{"compound": "Li₃Nb₇O₁₉", "space_group": "P6₃/m", "method": "r²SCAN", "energy above hull [meV/atom]": 85, "cohesive energy [eV/atom]": 6.34, "density [g/cm³]": 4.81}
{"compound": "Hf₃Ni₇P₄", "space_group": "C2/m", "method": "r²SCAN", "absorption of a small sphere in water (400 to 700 nm) [μm²/μm³]": 13, "absorption of a small sphere in water (700 to 1350 nm) [μm²/μm³]": 4.7}
{"compound": "CuTcO₄", "space_group": "Cmcm", "method": "r²SCAN", "density [g/cm³]": 4.79, "energy above competing phases [meV/atom]": -19, "cohesive energy [eV/atom]": 4.87}
{"compound": "CuAuZnGeSe₄", "space_group": "I-4", "method": "GGA-PBEsol", "lowest optical phonon at the zone centre (negative if imaginary) [cm⁻¹]": 23.77}
{"compound": "Al₅N₂Sb₃", "space_group": "Imm2", "method": "r²SCAN", "lowest optical phonon at the zone centre (negative if imaginary) [cm⁻¹]": 65.38}
{"compound": "Ta₂V₂W₃", "space_group": "R-3m", "method": "SevenNet-0 (machine-learned potential)", "volume [Å³/atom]": 16.0}
{"compound": "C₁₂H₁₅F₃N₄O₂Sn", "space_group": "P-1", "method": "r2SCAN+rVV10", "hole mass (at 6° from the normal to the bc plane) [m_e]": 5.9, "hole mass (at 6° from [011]) [m_e]": 11, "hole mass (at 18° from [01−1]) [m_e]": 41}
{"compound": "weberite-type calcium pyroantimonate", "method": "r²SCAN", "bulk over shear modulus": 1.62, "longitudinal sound speed [km/s]": 7.42, "transverse sound speed [km/s]": 4.32, "mean sound speed [km/s]": 4.79, "Debye temperature [K]": 611, "minimum lattice thermal conductivity [W/(m K)]": 1.6}
{"compound": "CsMg₄PAs₂", "space_group": "P4/mmm", "method": "mBJ", "calculated smallest direct gap [eV]": 2.057}
{"compound": "MgTa₂S₄", "space_group": "Imm2", "system": "at 300 K", "method": "r²SCAN", "lattice thermal conductivity (a) [W/(m K)]": 21, "lattice thermal conductivity (b) [W/(m K)]": 5.9, "lattice thermal conductivity (c) [W/(m K)]": 19}
{"compound": "Ce2Sc2Si2C", "space_group": "I4/mmm", "method": "r²SCAN", "magnetisation [T]": 0.15, "spin polarisation at Fermi level [%]": 85}
{"compound": "YSi3", "space_group": "Cmcm", "method": "r²SCAN", "permittivity at 633 nm (ε1)": -5.7, "permittivity at 633 nm (ε2)": 22}
{"compound": "Cs2Rb2AuI2Cl", "space_group": "P2/m", "method": "r²SCAN", "volume [Å³/atom]": 48.5}
{"compound": "LaAg3Sb2", "space_group": "P-3m1", "system": "(10-10) surface, 12.0 Å film", "method": "PBEsol+D3", "remark": "doubtful: it includes the strain energy of another functional's geometry", "surface energy [J/m2]": 1.34}
{"compound": "Pd₂Si (10-10) (P-62m)/C (110) (Fd-3m) junction, lattice match 3", "method": "r2SCAN+rVV10", "shortest distance across [Å]": 1.94}
{"compound": "MgCrCo2B4", "space_group": "Pmmm", "method": "rVV10", "energy of formation [eV/atom]": -0.25}
{"compound": "CuPt₃CrS₅", "space_group": "P1", "method": "r2SCAN+rVV10", "volume [Å³/atom]": 17.5}
{"compound": "CaPd₅Ga₂", "space_group": "Immm", "method": "r²SCAN", "calculated band gap [eV]": 0.00}
{"compound": "rock-salt niobium(IV) carbide", "space_group": "Fm-3m", "method": "PBEsol+DMFT", "largest lasting moment of a d shell in the paramagnet [μB]": 0.034, "largest instantaneous moment of a d shell [μB]": 1.652, "mass enhancement of the quasiparticles": 1.054}
{"compound": "KCa4(BO3)3", "space_group": "Ama2", "method": "r²SCAN", "nearest neighbours (B–O) [Å]": 1.36, "nearest neighbours (Ca–O) [Å]": 2.36, "nearest neighbours (K–O) [Å]": 2.73}
{"compound": "Ba6Ni7F26", "space_group": "Immm", "method": "r2SCAN+U", "mean Bader charge (Ba) [e]": 1.74, "mean Bader charge (Ni) [e]": 1.48, "mean Bader charge (F) [e]": -0.80}
{"compound": "BaMgFe₄O₇", "space_group": "Cc", "method": "HSE06", "largest atomic moment [μB]": 3.73, "magnetisation [T]": 0.56, "lead of parallel spins over the best other order [meV per magnetic atom]": -94}
{"compound": "FeGa", "space_group": "P4/mmm", "method": "r2SCAN+rVV10", "largest atomic moment [μB]": 2.59, "magnetisation [T]": 0.00, "size of the spin polarisation at Fermi level [%]": 0.00, "lead of parallel spins over the best other order [meV per magnetic atom]": -139}
{"compound": "C₄H₅AgN₄S₂", "space_group": "P-1", "system": "mobile electrons", "method": "r2SCAN+SOC", "Seebeck coefficient at 600 K (doping 1e+18 per cm³) [μV/K]": -720, "Seebeck coefficient at 600 K (doping 1e+19 per cm³) [μV/K]": -521, "Seebeck coefficient at 600 K (doping 1e+20 per cm³) [μV/K]": -322, "Seebeck coefficient at 600 K (doping 1e+21 per cm³) [μV/K]": -117}
{"compound": "Mo₂C (010) (Pbcn)/Li₂Te (111) (Fm-3m) junction", "method": "r2SCAN+rVV10", "shortest distance across [Å]": 2.04, "interface dipole [eV]": 1.27}
{"compound": "Rb₃LiCu₂Br₈", "space_group": "C2/m", "method": "r2SCAN+U+rVV10", "energy above hull [meV/atom]": 61, "density [g/cm³]": 3.89}
{"compound": "NiAl (110) on MgF₂ (100) (rutile type)", "method": "r2SCAN+rVV10 with HSE06 band edges", "electron barrier [eV]": 2.71}
{"compound": "Mn₂Pd₃Cu₂", "space_group": "C2/m", "method": "r²SCAN", "remark": "metallic, and in good metals electrons carry most of the heat", "bulk over shear modulus": 2.84, "longitudinal sound speed [km/s]": 4.80, "transverse sound speed [km/s]": 2.35, "mean sound speed [km/s]": 2.64, "Debye temperature [K]": 327, "minimum lattice thermal conductivity [W/(m K)]": 0.91}
{"compound": "beta-NaLiSO4", "space_group": "P31c", "method": "r²SCAN", "remark": "signs depend on the cell's orientation", "piezoelectric strain coefficient (d11) [pC/N]": -2.1, "piezoelectric strain coefficient (d15) [pC/N]": -0.1, "piezoelectric strain coefficient (d31) [pC/N]": 0.0, "piezoelectric strain coefficient (d33) [pC/N]": -1.0, "lab value": "piezoelectric coefficient d31 = 0.01 pC/N, piezoelectric coefficient d33 = 0.3 pC/N"}
{"compound": "Zr₀.₁Hf₀.₉O₂", "space_group": "Pbca", "system": "random substitutional alloy", "method": "r²SCAN", "mixing energy [meV/atom]": 0.2, "interaction parameter [eV per shared site]": 0.005, "density [g/cm³]": 10.09, "volume above Vegard's law [%]": 0.0}
{"compound": "Cs₂Co₃RhF₁₂", "space_group": "C2/m", "method": "r2SCAN+U", "mean Bader basin volume (Cs) [Å³]": 37.7, "mean Bader basin volume (Co) [Å³]": 8.3, "mean Bader basin volume (Rh) [Å³]": 11.8, "mean Bader basin volume (F) [Å³]": 14.2}
{"compound": "CaScCu₂Ge₂ (11-20)", "space_group": "P-3m1", "system": "6.3 Å film", "method": "HSE06", "calculated band gap [eV]": 0.00}